According to r2SCAN + spin-orbit coupling, monoclinic FeRuP4 in #10 (remark: The undoped crystal's own electrons and holes change the coefficient by 10 μV/K or more up to 10¹⁹ per cm³ at 600 K and up to 10²⁰ at 900 K, and the second set's often at heavier doping and lower temperature too. Those values hang on the gap, and on giving electrons and holes the same relaxation time. r2SCAN usually makes a gap too narrow. HSE06 gives these bands a gap of 1.11 eV) has an intrinsic conductivity per unit relaxation time (σ/τ) at T = 300 K of 0.00030 ×10¹⁸ per Ω m s, an intrinsic conductivity per unit relaxation time (σ/τ) at T = 600 K of 0.11 ×10¹⁸ per Ω m s and an intrinsic conductivity per unit relaxation time (σ/τ) at T = 900 K of 0.99 ×10¹⁸ per Ω m s. According to r2SCAN+U, a random alloy of Ca0.75Sr0.25V4O9 in P4/n has a V/N of 12.5 Å3/atom.